Computed values

orthorhombic Ga₂HfScTa₂ [#74] / DFT-PBEsol (remark: doubtful) / E_mix (ref. ScTaGa and HfTaGa, both P4/nmm) 17.08 meV/atom